DFT results

Q: What does r²SCAN give for Y2HfAl9 (No. 123)?
A: The resistivity times mean free path along worst axis is 22.6 ×10⁻¹⁶ Ω m².

Q: What does r²SCAN give for SrMg2Cu2 (No. 12)?
A: The resistivity times mean free path along worst axis is 18.3 ×10⁻¹⁶ Ω m².

Task: estimate the r²SCAN result for Pd3Au2Sn (No. 65).
Answer: resistivity times mean free path along worst axis 18.0 ×10⁻¹⁶ Ω m²

Task: estimate the r²SCAN result for ScIrGa (No. 189).
Answer: resistivity times mean free path along worst axis 27.1 ×10⁻¹⁶ Ω m²

Q: What does r²SCAN give for Mg2Ni3Ga2 (R-3m)?
A: The resistivity times mean free path along worst axis is 13.4 ×10⁻¹⁶ Ω m².

Task: estimate the r²SCAN result for Ba2SrSi6 (No. 191).
Answer: resistivity times mean free path along worst axis 34.0 ×10⁻¹⁶ Ω m²

Task: estimate the r²SCAN result for Sr6InGa (No. 139).
Answer: resistivity times mean free path along worst axis 26.4 ×10⁻¹⁶ Ω m² and spin polarisation of current 7 %

Q: What does r²SCAN give for Y2CuGa2 (No. 12)?
A: The resistivity times mean free path along worst axis is 44.1 ×10⁻¹⁶ Ω m².

Q: What does r²SCAN give for Th3Pd4 (No. 148)?
A: The resistivity times mean free path along worst axis is 27.6 ×10⁻¹⁶ Ω m².

Q: What does r²SCAN give for CaMoB4 (No. 191)?
A: The resistivity times mean free path along worst axis is 42.3 ×10⁻¹⁶ Ω m².

Q: What does r²SCAN give for SrRhGa4 (Pmma)?
A: The resistivity times mean free path along worst axis is 28.9 ×10⁻¹⁶ Ω m².

Task: estimate the r²SCAN result for MgZr5Sb3 (No. 193).
Answer: resistivity times mean free path along worst axis 29.4 ×10⁻¹⁶ Ω m²

Task: estimate the r2SCAN+rVV10 result for Ba2In2Bi5 (No. 123).
Answer: resistivity times mean free path along worst axis 24.8 ×10⁻¹⁶ Ω m²

Q: What does r²SCAN give for YMn2Al5 (I4/mmm)?
A: The resistivity times mean free path along worst axis is 71.9 ×10⁻¹⁶ Ω m².

Q: What does r2SCAN+rVV10 give for La3SiN (No. 62)?
A: The resistivity times mean free path along worst axis is 27.9 ×10⁻¹⁶ Ω m².

Task: estimate the r²SCAN result for La6Ir2Pt (No. 162).
Answer: resistivity times mean free path along worst axis 28.7 ×10⁻¹⁶ Ω m²

Task: estimate the r²SCAN result for Ta4Mn3Co (No. 47).
Answer: resistivity times mean free path along worst axis 22.1 ×10⁻¹⁶ Ω m² and spin polarisation of current -6 %

Q: What does r²SCAN give for Ga3Sn (No. 63)?
A: The resistivity times mean free path along worst axis is 8.52 ×10⁻¹⁶ Ω m².

Task: estimate the r2SCAN+rVV10 result for MnRhTe4 (No. 10).
Answer: resistivity times mean free path along worst axis 53.4 ×10⁻¹⁶ Ω m²

Q: What does r²SCAN give for Mo2CrRh9 (No. 123)?
A: The resistivity times mean free path along worst axis is 15.0 ×10⁻¹⁶ Ω m² and the spin polarisation of current is -6 %.

Task: estimate the r²SCAN result for LaAu11Zn (No. 12).
Answer: resistivity times mean free path along worst axis 25.5 ×10⁻¹⁶ Ω m²

Q: What does r²SCAN give for PdAuIn4 (No. 123)?
A: The resistivity times mean free path along worst axis is 12.2 ×10⁻¹⁶ Ω m².

Q: What does r²SCAN give for YPt2GeSi (No. 129)?
A: The resistivity times mean free path along worst axis is 20.0 ×10⁻¹⁶ Ω m².

Q: What does r2SCAN+rVV10 give for Li4Sr3Sb4 (No. 71)?
A: The resistivity times mean free path along worst axis is 958 ×10⁻¹⁶ Ω m².